AM05 run on trigonal magnesium zinc oxide MgZn₃O₄ (#156) finished: volume of the conventional unit cell = 95.89 Å³, number of atoms in the cell = 8
DFT (PBEsol) run on tetragonal ZrRh₆Al intermetallic (#123) finished: volume of the conventional unit cell (8 atoms) = 114.0 Å³
GFN1-xTB (tight binding) run on trigonal gallium aluminum arsenide Ga₃AlAs₄ (#156) finished: volume of the conventional unit cell = 187.3 Å³, number of atoms in the cell = 8
r2SCAN meta-GGA run on tetragonal nickel antimonide Ni₃Sb (#139) finished: volume of the conventional unit cell = 201.3 Å³, number of formula units Z = 4